LDA gives magnesium indium sulfide (#121) a volume of the conventional unit cell of 331.5 Å³ and a number of formula units Z of 2.

r²SCAN+rVV10 gives K8As2Te (#71) a volume of the conventional unit cell of 774.2 Å³ and a number of formula units Z of 2.